Simulation summary

Q: What does r²SCAN give for CsMgBi (No. 129)?
A: The cell volume V (Z = 2) is 232.1 Å³.

Task: estimate the r²SCAN result for beta-strontium carbodiimide.
Answer: cell volume V (hexagonal axes, 12 atoms) 206.3 Å³

Q: What does r2SCAN+rVV10 give for ZnGaAl (F-43m)?
A: The cell volume V is 208.4 Å³ and the number of atoms in the cell is 12.

Task: estimate the r2SCAN+rVV10 result for Na2TaIrSb2 (No. 115).
Answer: cell volume V (6 atoms) 134.3 Å³

Q: What does vdW-DF3-opt2 give for Sc2InAlN4 (R3m)?
A: The cell volume V (hexagonal axes) is 263.4 Å³ and the number of formula units Z is 3.

Task: estimate the PBEsol result for GeSi15 (P3m1).
Answer: cell volume V 323.1 Å³ and number of atoms in the cell 16

Q: What does PET-OMAD-S+D3(BJ) (machine-learned potential) give for In3GaAs2P2 (Pmm2)?
A: The cell volume V is 196.7 Å³, the number of formula units Z is 1 and the volume per atom is 24.58 Å³.

Q: What does MACE-MPA-0+D3(BJ) (machine-learned potential) give for LiTiNO (No. 59)?
A: The cell volume V (8 atoms) is 72.84 Å³ and the volume per atom is 9.105 Å³.

Q: What does PBEsol give for Y2ScGe2 (No. 127)?
A: The cell volume V (Z = 2) is 221.8 Å³.

Task: estimate the vdW-DF3-opt2 result for IrAg3 (No. 65).
Answer: cell volume V 128.8 Å³ and number of formula units Z 2

Q: What does MS-PBEl give for ZrSnO4 (No. 88)?
A: The cell volume V is 280.5 Å³ and the number of formula units Z is 4.

Q: What does PET-OMat-S+D3(BJ) (machine-learned potential) give for Ba2SrAs2 (No. 164)?
A: The cell volume V (Z = 1) is 179.5 Å³.

Q: What does SevenNet-l3i5 (machine-learned potential) give for VWP2 (No. 164)?
A: The cell volume V (Z = 1) is 55.66 Å³.

Task: estimate the Stillinger-Weber (force field) result for Cd3HgTe4 (No. 160).
Answer: cell volume V (hexagonal axes) 813.9 Å³, number of formula units Z 3 and volume per atom 33.91 Å³

Task: estimate the r²SCAN result for Pd5Cu6Au (No. 65).
Answer: cell volume V (24 atoms) 321.6 Å³

Task: estimate the r²SCAN result for nickel(II) metavanadate (No. 12).
Answer: cell volume V (18 atoms) 223.7 Å³

Task: estimate the PBE result for CoCu2 (No. 225).
Answer: cell volume V (Z = 4) 168.1 Å³

Task: estimate the PBEsol result for B19 TiAu (Pmma).
Answer: cell volume V (Z = 2) 64.94 Å³ and volume per atom 16.24 Å³

Task: estimate the PET-OMat-S (machine-learned potential) result for HfRhAu2 (No. 123).
Answer: cell volume V (4 atoms) 68.84 Å³

Q: What does SevenNet-l3i5 (machine-learned potential) give for Ca2SF2 (No. 164)?
A: The cell volume V is 88.44 Å³, the number of formula units Z is 1 and the volume per atom is 17.69 Å³.

Task: estimate the HISS result for HfAl2 (No. 191).
Answer: cell volume V 52.17 Å³ and number of atoms in the cell 3

Task: estimate the r²SCAN result for CrNi3S4 (No. 215).
Answer: cell volume V 138.2 Å³ and number of formula units Z 1

Task: estimate the vdW-DF2 result for MnNiF6 (R-3).
Answer: cell volume V (hexagonal axes, 24 atoms) 289.1 Å³ and volume per atom 12.05 Å³

Q: What does PBE give for rock-salt LaS (Fm-3m)?
A: The cell volume V is 203.1 Å³ and the number of atoms in the cell is 8.